Q: What does r2SCAN meta-GGA give for ZrTaCr (space group Imma)?
A: The mean field temperature is 1180 K and the Curie Weiss temperature is -754 K.